DFT results

Calculations on a Va_{Nd} center in double perovskite TaNdSr₂O₆ with r2SCAN with HSE06 band edges yield a number of unpaired electrons outside 4f shells in charge state +3 of 0.00, a number of unpaired electrons outside 4f shells in charge state +2 of 1, a number of unpaired electrons outside 4f shells in charge state -2 of 1 and a number of unpaired electrons outside 4f shells in charge state -3 of 0.00.

Calculations on a Mg_{Er} center in MoErO₄Cl in C2/m, no. 12 with r2SCAN with HSE06 band edges yield a number of unpaired electrons outside 4f shells in charge state +1 of 0.00, a number of unpaired electrons outside 4f shells in charge state 0 of 1 and a number of unpaired electrons outside 4f shells in charge state -1 of 0.00.